{"compound": "Te1 Ti2", "space_group": "P6_3/mmc, no. 194", "system": "keeping the Pt2Te lattice", "method": "r2SCAN+rVV10", "calculated VBM–CBM gap [eV]": 0.00}
{"compound": "Mo1 Nb1 P4 Ta2", "space_group": "P3m1, no. 156", "method": "DFT (PBEsol)", "minimum optical phonon frequency ω_min at the Γ point (imaginary modes negative) [cm-1]": 113.5, "phonon resistivity ρ_ph perpendicular to c at T = 300 K [uOhm cm]": 26.81, "ρ_ph(300 K) along c [uOhm cm]": 26.20, "λ_e-ph": 0.204, "conduction-electron mean free path at 300 K [nm]": 10.78}
{"compound": "ν-dysprosium orthoborate", "space_group": "P-1, no. 2", "method": "DFT (r2SCAN)", "elastic stiffness constant C24 [GPa]": -3.6, "elastic stiffness constant C25 [GPa]": -16.5, "elastic stiffness constant C26 [GPa]": -59.6, "elastic stiffness constant C34 [GPa]": -34.4, "elastic stiffness constant C35 [GPa]": -54.0, "elastic stiffness constant C36 [GPa]": 6.5}
{"compound": "Al1 Cu1 S1 Se1", "space_group": "Cc, no. 9", "method": "DFT (r2SCAN)", "mean CLTE (1000 K) [10⁻⁶/K]": 9.8, "mean CLTE (1300 K) [10⁻⁶/K]": 9.9}
{"compound": "Al1 Sc14 Zr1", "space_group": "Amm2, no. 38", "method": "DFT (r2SCAN)", "abs(C_Q) for Al [MHz]": 8.63, "frequency of the uppermost Al NQR line [MHz]": 2.55}
{"compound": "KLaS4", "space_group": "P4/nbm", "method": "r2SCAN+rVV10 shifted to the HSE06 gap", "index of refraction at 589 nm for light polarized perpendicular to the c-axis": 2.53, "refractive index along the c axis at 589 nm": 2.17}
{"compound": "ordered ZrGe0.125Si0.875", "space_group": "P-1, no. 2", "method": "r2SCAN, quasi-harmonic to first order", "mean linear thermal expansion coefficient at 300 K from r2SCAN [10⁻⁶/K]": 7.6, "r2SCAN average linear TEC in the range 300–1000 K [10⁻⁶/K]": 8.35, "average Grüneisen parameter at 300 K (r2SCAN)": 1.59, "α_V B_T (300 K, r²SCAN) [MPa/K]": 3.29}
{"compound": "B4 Y1 Zr1", "space_group": "Immm, no. 71", "method": "DFT (r2SCAN)", "elastic stiffness constant C11 [GPa]": 473, "elastic stiffness constant C12 [GPa]": 49.2, "elastic stiffness constant C13 [GPa]": 95.6, "elastic stiffness constant C22 [GPa]": 479, "elastic stiffness constant C23 [GPa]": 93.7, "elastic stiffness constant C33 [GPa]": 398}
{"compound": "1M-K3Co(CN)6", "method": "DFT (r2SCAN)", "bulk modulus divided by modulus of rigidity": 3.24, "longitudinal speed of sound [km s⁻¹]": 3.77, "v_t [km s⁻¹]": 1.76, "Debye-averaged speed of sound [km s⁻¹]": 1.99, "Debye temp. [K]": 226, "κ_min [W/m-K]": 0.59}
{"compound": "Al3 La2", "space_group": "Cmce, no. 64", "method": "DFT (r2SCAN)", "bulk modulus [GPa]": 58}
{"compound": "Nb1 Ru1 Ta4", "space_group": "P4/mmm, no. 123", "system": "99Ru Mössbauer effect", "method": "DFT (r2SCAN)", "Ru isomer shift δ (vs. Ru metal) [mm/s]": -0.04, "Ru Mössbauer quadrupole coupling constant e²qQ [mm/s]": -0.60, "principal EFG component V_zz at the Ru site [×10²¹ V/m²]": -7.72, "electric field gradient asymmetry η at the ruthenium nucleus": 0.00}
{"compound": "NbW4Mo3", "space_group": "Pmmm", "method": "DFT (r2SCAN)", "ε_1 at 633 nm": -1.2, "dielectric loss factor ε″ at 633 nm wavelength": 27}